Crystal	Space group	System	Theory	Remark	Result
Na2AuSb	Cmcm, orthorhombic	tellurium replacing antimony (TeSb)	DD-RSH-CAM	further charges may be stable	transition level above valence band (+1/0) 0.80 eV; transition level below conduction band (+1/0) 0.00 eV
CaCu2Zn2	I4/mmm, tetragonal	-	r²SCAN	-	interband ε2 (3 eV) 3.7; interband ε2 (5 eV) 4.6
MoIr2Al8	Immm, orthorhombic	-	r²SCAN	-	mean Bader charge (Mo) -2.32 e; mean Bader charge (Ir) -5.10 e; mean Bader charge (Al) 1.57 e
Sc2GeS	P6_3/mmc, hexagonal	-	PBEsol	-	elastic constant C33 172.5 GPa; elastic constant C44 71.67 GPa; Poisson's ratio (Hill average) 0.319; longitudinal speed of sound in a polycrystal 5.641 km/s; transverse speed of sound in a polycrystal 2.906 km/s; elastic Debye temperature 363.5 K
film of trigonal SnS2(0001) on rhombohedral Al4C3(0001)	-	-	r2SCAN+rVV10 with HSE06 band edges	-	valence offset (film less substrate) -1.22 eV; conduction offset (film less substrate) -1.08 eV
santarosaite (CuB2O4)	-	-	r²SCAN	-	bulk modulus 190 GPa
alpha-Ag3VO4	-	-	r2SCAN with spin–orbit coupling	The undoped crystal's own electrons and holes change the coefficient by 10 μV/K or more up to 10¹⁸ per cm³ at 900 K, and the second set's often at heavier doping and lower temperature too. Those values hang on the gap, and on giving electrons and holes the same relaxation time. r2SCAN usually makes a gap too narrow. HSE06 gives these bands a gap of 2.03 eV	undoped Seebeck coefficient (900 K) -130 μV/K
H-phase Ti2AlC	-	-	r2SCAN+rVV10	-	density of states within about 0.4 eV of the Fermi level 0.359 states/eV per atom
HoRu2SiC	Cmcm, orthorhombic	(100) facet, top layer HoRu2SiC, then HoRu2SiC	r²SCAN	-	surface energy 2.30 J/m2
MgAl2S4	Pmn2_1, orthorhombic	-	r²SCAN	-	shear modulus 22 GPa; Young's modulus 56 GPa
BaAg5In	Pnma, orthorhombic	-	r²SCAN	-	nearest neighbours (Ag–Ag) 2.82 Å; nearest neighbours (Ag–In) 2.84 Å; nearest neighbours (Ba–Ag) 3.31 Å
CaIn2S4	Cccm, orthorhombic	-	SCAN	-	formation energy -1.16 eV/atom
Mg3GaN	Pm-3m	-	r²SCAN	-	reflectance (450 nm) 31 %; reflectance (550 nm) 58 %; reflectance (633 nm) 79 %; reflectance (650 nm) 79 %
As2O5	P41212	W on As's site, site 4a at 0.1 0.1 0	r2SCAN with HSE06 band edges	further charges may be stable	unpaired electrons (charge +1) 0.00; unpaired electrons (charge 0) 1
In2CoAu3Sn3	P3m1, trigonal	-	r²SCAN	not the ground state	density 9.930 g/cm³; mean distance to the nearest neighbour 2.761 Å; lattice constant a 4.620 Å; lattice constant c 11.18 Å; mean distance from the Co site to its 10 nearest neighbours 3.004 Å
B2 TaW	-	-	r²SCAN	-	plasma energy 8.1 eV; root mean square Fermi speed 0.72 ×10⁶ m/s; states of both spins at Fermi level 0.81 per eV per atom; electron phonon coupling lambda 0.46; transport electron phonon coupling 0.40; phonon energy below which half of the transport coupling lies 18 meV
YScPd2Bi2	Pm, monoclinic	-	r²SCAN	-	volume 23.8 Å³/atom
K2PtTe3O12	R-3m, rhombohedral	-	r²SCAN	-	mean electron effective mass 0.59 m_e
Li2TlAsS4	I-42m	-	rev-vdW-DF2	-	mean electron effective mass 0.91 m_e
BaAu5	P6/mmm, hexagonal	(10-10) facet, top layer half a plane of BaAu, then Au	r²SCAN	-	tensile surface stress averaged over directions 1.3 N/m
C6H9GdO9	P21	-	r2SCAN+rVV10	-	gap slope with pressure 73.5 meV/GPa; computed gap slope with log volume -1.79 eV; computed least direct gap slope with log volume -1.84 eV; log moment slope with log volume 0.00; hydrostatic bulk modulus 24.3 GPa
Ag2GeTe3	Cmc2_1, orthorhombic	free carriers (electrons)	HSE06 with spin–orbit coupling	-	Seebeck coefficient at 600 K (doping 1e+18 per cm³) -388 μV/K; Seebeck coefficient at 600 K (doping 1e+19 per cm³) -250 μV/K; Seebeck coefficient at 600 K (doping 1e+20 per cm³) -169 μV/K; Seebeck coefficient at 600 K (doping 1e+21 per cm³) -71 μV/K
Tl2PbNpF8	I-4m2, tetragonal	-	r²SCAN	-	computed least direct gap 1.58 eV; computed band gap with spin-orbit coupling 1.39 eV
ZnWO4	P2/c	W 4f7/2 core level	HSE06	-	binding energy from the valence band top 32.26 eV
YAu4Zn2Al	R-3m, rhombohedral	-	r²SCAN	-	field gradient Vzz (Al) 0.83 ×10²¹ V/m²; field gradient's asymmetry (Al) 0.00; quadrupole coupling size (Al) 2.94 MHz; highest NQR line (Al) 0.881 MHz
Ti3Rh4Cu	R-3m, rhombohedral	-	r²SCAN	-	field gradient Vzz (Cu) -0.28 ×10²¹ V/m²; field gradient's asymmetry (Cu) 0.00; quadrupole coupling size (Cu) 1.51 MHz; highest NQR line (Cu) 0.755 MHz
Rb3DyTm2Te6	C2/m, monoclinic	-	r2SCAN+rVV10 shifted to the HSE06 gap	4f levels left out	computed onset above band gap 1.01 eV; onset of direct absorption at 10 per μm 3.04 eV; direct absorption at 589 nm 0.00 per μm; efficiency of an ideal solar cell 0.5 μm thick by direct absorption 3.0 %
VO2	C2/c, monoclinic	evaluated at temperature T = 600 K	r2SCAN+U	-	lattice thermal conductivity (a) 8.0 W/(m K); lattice thermal conductivity (b) 5.9 W/(m K); lattice thermal conductivity (c) 7.1 W/(m K)
Cd2ZnTe3	Cc, monoclinic	tellurium-on-cadmium antisite (TeCd), at (0.0, 0.25, 0.5) on Wyckoff site 4a, growth optimized to form this defect	r2SCAN+rVV10 with HSE06 band edges	-	formation energy with Fermi level in mid gap 1.67 eV
TiPd6Al5	Immm	-	r²SCAN	-	states at the Fermi level 0.46 per eV per atom
Mg2Zn5O7	Imm2	Imm2 order with 48% unlike pairs	HSE06	-	computed band gap 2.97 eV
K4PtAs2	R-3m, rhombohedral	-	HSE06	-	sizes of the largest moments within atomic spheres (Pt) 0.53 μB; sizes of the largest moments within atomic spheres (As) 0.20 μB